DFT results

When orthorhombic TaPbGe₂ (Pmm2, No. 25) is calculated with RPBE, the conventional cell volume is 107.9 Å³, the number of atoms in the cell is 4 and the volume per atom is 26.97 Å³.
We ran DFT (PBEsol) on tetragonal SrO₂ (I4/mmm, No. 139) and found that its conventional cell volume (Z = 2) is 81.78 Å³.